| crystal | symmetry | system | functional | AMSET input longitudinal modulus [GPa] |
|---|---|---|---|---|
| InBP$_{2}$ | I$\bar{4}$2d | temperature: 300, bands: hse06, carriers: holes, doping: 19 | strained cells' stresses (r2SCAN+rVV10) | 200 |